Simulation summary

1. Sr₃Ni (Pnma): r2SCAN ΔEf 0.09 eV per atom
2. TlYCrBr₆ (C2): r2SCAN+U+rVV10 ΔEf -1.46 eV per atom
3. Sr₂SeI₂ (R3̄m): rVV10 ΔEf -2.07 eV per atom
4. Cs₂GeCl₅Br (I4mm): r2SCAN ΔEf -1.61 eV per atom
5. Be₄Zn₄S₅Se₃ (P3m1): PBEsol ΔEf -0.83 eV per atom
6. ZrV₂C (Cmcm): optB88-vdW (remark: doubtful: it includes the strain energy of another functional's geometry) ΔEf -0.36 eV per atom
7. Hf₄Nb₂In₃C₃ (C2/c): r2SCAN ΔEf -0.73 eV per atom
8. Ca₅V₃O₁₃ (P6̄): r2SCAN ΔEf -3.03 eV per atom
9. barium zinc oxide (BaZnO₂) (P3₁21): r2SCAN ΔEf -2.26 eV per atom
10. Ba₄Ga (I4/m): PET-OMAD-S (machine-learned potential) ΔEf -0.17 eV per atom
11. Mg₆AlGa (P4/mmm): HSE06 ΔEf -0.04 eV per atom
12. La5ScSb6 (C2/m): HSE06 (remark: doubtful: it includes the strain energy of another functional's geometry) ΔEf -1.42 eV per atom